DFT results

revPBE run on fluorite-type CoSi2 [Fm-3m] finished: volume of the conventional unit cell = 155.5 Å³, number of atoms in the cell = 12
SevenNet-0+D3(BJ) (machine-learned potential) run on monoclinic Hf2SnS4Se2 [#8] finished: cell volume V = 404.0 Å³, number of atoms in the cell = 18
r²SCAN run on trigonal AlB2N2P [#156] finished: volume of the conventional unit cell (6 atoms) = 57.36 Å³
revPBE run on hexagonal Ta4AlC3 [#194] finished: unit-cell volume (Z = 2) = 208.8 Å³, volume per atom = 13.05 Å³
PBEsol run on monoclinic CdHgZnSe3 [#8] finished: unit cell volume (12 atoms) = 315.0 Å³
r2SCAN+U run on trigonal Sr3MnTi2O9 [#164] finished: unit-cell volume = 174.0 Å³, number of atoms in the cell = 15
PBE+U run on tetragonal EuFe4B4 [#86] finished: volume of the unit cell (18 atoms) = 189.9 Å³
r²SCAN run on trigonal BaSnSeO6 [#149] finished: volume of the conventional unit cell = 134.2 Å³, number of formula units Z = 1